DFT results

compound & symmetry & case & method & theoretical energy of the absorption threshold above the fundamental gap [eV] & RI at 589 nm & Δn(589 nm) \\
\hline
Sr2PbO4 & Cmce & gap: HSE06, wavelength: 589, thickness: 500 & an independent-particle absorption spectrum (r2SCAN, shifted to HSE06's gap) & 0.51 & 2.09 & 0.048 \\